ordered Ta0.5Nb0.5S2 in No. 164 (+2% biaxial strain in the (0001) plane) was studied in HSE06+D3(BJ), where its atomic volume equals 18.5 Å^3/atom. La2Pd3AuAl4 in P-4m2 was studied in r2SCAN meta-GGA, where its atomic volume equals 20.1 Å^3/atom.